compound, space group, case, theory, remark, ΔHf (EF = E_VBM + Eg/2) [eV]
Cs4Mg3H10, #64, "interstitial Cu atom (Cu_i), in equilibrium with the host's decomposition products", r²SCAN with HSE06 band edges, further charges may be stable, 1.51
Zn4TeSe3, #215, "Se-on-Te antisite defect (SeTe), at the chemical potential limit most favorable to the defect", r²SCAN+rVV10 with HSE06 band edges, "Its formation energy is below zero at every Fermi level, so either the crystal takes up this defect in bulk, or a competing phase that would limit it isn't listed", -0.12
4H-silicon carbide, -, "interstitial Co atom (Co_i), at the chemical potential limit most favorable to the defect", r²SCAN with HSE06 band edges, -, 5.15
K4Er3ScO8, #166, "interstitial H atom (H_i), at the chemical potential limit most favorable to the defect", r²SCAN with HSE06 band edges, -, 1.40
chalcopyrite zinc silicon arsenide, #122, "interstitial H atom (H_i), at the chemical potential limit most favorable to the defect", r²SCAN with HSE06 band edges, -, 1.84
Na3Tm2InSe6, #12, "Tm-on-In antisite defect (TmIn), at the chemical potential limit most favorable to the defect", r²SCAN+rVV10 with HSE06 band edges, "Its formation energy is below zero at every Fermi level, so either the crystal takes up this defect in bulk, or a competing phase that would limit it isn't listed", -0.20
Tl2GeSe3, #2, "Se vacancy (VSe), 2i site at (0.24, 0.78, 0.08), under the growth conditions most favorable for the defect", r²SCAN+rVV10 with HSE06 band edges, "further charges may be stable; From another starting structure this defect rearranged the whole cell, so a lower form exists, its energies are upper limits, and its levels may be wrong", 0.78
TeSe, #1, "Se-site As (AsSe), 1a site at x = 0.73, y = 0.77, z = 0.84, growth conditions giving the lowest defect formation energy", r²SCAN+rVV10 with HSE06 band edges, further charges may be stable, 0.39